Simulation summary

formula, space group, case, method, result
Pd4TiZr2Sb4, "I-42m, no. 121", -, r2SCAN meta-GGA, isochoric heat capacity C_V at T = 50 K 84 J/(mol K); isochoric heat capacity C_V at T = 100 K 185 J/(mol K); isochoric heat capacity C_V at T = 200 K 246 J/(mol K); isochoric heat capacity C_V at T = 298 K 261 J/(mol K); isochoric heat capacity C_V at T = 600 K 271 J/(mol K); isochoric heat capacity C_V at T = 1000 K 273 J/(mol K)
Sr2MgRh4Ga3, P-4m2, -, r2SCAN meta-GGA, E_above_hull 50 meV atom⁻¹; E_coh 4.22 eV/atom; density of states at the Fermi level 0.34 per eV per atom; unenhanced Sommerfeld coefficient γ 7.9 mJ/(mol K²); mass per unit volume 7.07 g/cc
CrIn2F6, "P-1, no. 2", -, r2SCAN+U, S_vib(50 K) 27.9 J/(mol K); S_vib(100 K) 81.0 J/(mol K); S_vib(200 K) 179.1 J/(mol K); S_vib(298 K) 252.9 J/(mol K); S_vib(600 K) 398.7 J/(mol K); S_vib(1000 K) 510.3 J/(mol K)
MnCo2Al3, P4/mmm, -, r2SCAN meta-GGA, isochoric heat capacity C_V at T = 50 K 11.4 J/(mol K); isochoric heat capacity C_V at T = 100 K 54.6 J/(mol K); isochoric heat capacity C_V at T = 200 K 109.8 J/(mol K); isochoric heat capacity C_V at T = 298 K 129.0 J/(mol K); isochoric heat capacity C_V at T = 600 K 144.0 J/(mol K); isochoric heat capacity C_V at T = 1000 K 147.6 J/(mol K)
Rh2MgCaO5, "P2/m, no. 10", -, "PET-MAD, harmonic, at constant volume, on a structure that the potential relaxed and DFT didn't", harmonic heat capacity at 298 K by a learned potential 168.3 J/(mol K)
Ni2LaSi, "R-3m, no. 166", -, r2SCAN meta-GGA, E_above_hull 0.0 meV atom⁻¹; E_coh 5.14 eV/atom; density of states at the Fermi level 0.57 per eV per atom; unenhanced Sommerfeld coefficient γ 5.32 mJ/(mol K²); mass per unit volume 6.80 g/cc
PbHgCa, "P6_3/mmc, no. 194", -, r2SCAN meta-GGA, E_above_hull 96 meV atom⁻¹; E_coh 2.22 eV/atom; density of states at the Fermi level 0.31 per eV per atom; unenhanced Sommerfeld coefficient γ 2.16 mJ/(mol K²); mass per unit volume 8.70 g/cc; SOC-corrected formation energy -0.472 eV/atom
Ta3Ti5Ba3NaO21, "Cmc2_1, no. 36", element: Ti, "r2SCAN, harmonic", "upper-to-lower edge frequency ratio of the lowest phonon band gap (r2SCAN, 1 if no gap) 1.14; r2SCAN-calculated energy of zero-point motion 64.1 meV atom⁻¹; vibrational entropy S_vib at 298 K (r2SCAN) 713 J/(mol K); r2SCAN Ti-projected mean phonon frequency ⟨ω⟩ 307 cm-1; Ti-sublattice mean force constant at the r2SCAN level 343 N/m; r2SCAN rms vibrational amplitude of Ti per Cartesian direction at 0 K 0.0413 angstrom"